We ran r2SCAN+U on α-vanadyl sulfate (temperature: 300) (remark: without scattering by spins) and found that its r2SCAN+U Boltzmann-transport lattice thermal conductivity κl along the highest-κ direction at 300 K is 10.30 W/m-K, its average κL at 300 K without isotope scattering (r2SCAN+U, phonon BTE) is 8.23 W/m-K, its κL along a at 300 K (BTE, r2SCAN+U) is 10.30 W/m-K, its κ_lat,b (300 K, BTE, r²SCAN+U) is 10.30 W/m-K and its lattice thermal conductivity along the c axis at 300 K (BTE, r2SCAN+U) is 3.99 W/m-K.